Simulation summary

Formula; Symmetry; System; Functional; Result
Sc2Ti3N4; P-3m1; +1% biaxial strain in the (0001) plane; r²SCAN; out-of-plane strain ε⊥ for the (0001) orientation -0.435 %
CuMg₂V₂O₈; P2₁/c, #14; -; r²SCAN; "K/G 1.84; longitudinal acoustic velocity 7.01 km/s; shear sound velocity 3.94 km/s; mean sound velocity vm 4.38 km/s; Debye temperature (ΘD) 586 K; theoretical minimum κL 1.7 W m⁻¹ K⁻¹"
V₆CrCo; Pm3̄, #200; -; r²SCAN; "shear modulus 88.5 GPa; elastic modulus 231 GPa; Poisson's ratio σ 0.30; volumetric mass density 6.84 g/cm3; hydrostatic bulk modulus 196 GPa; universal anisotropy 0.27"
K₂Hg₂CdTe₄; C2/m, #12; -; r2SCAN+rVV10; "principal EFG component Vzz at the K site -0.194 ×10²¹ V/m²; quadrupole asymmetry parameter for potassium 0.54; magnitude of the K quadrupole coupling constant 0.283 MHz; highest K NQR frequency 0.148 MHz; principal EFG component Vzz at the Cd site 17.2 ×10²¹ V/m²; quadrupole asymmetry parameter for cadmium 0.08"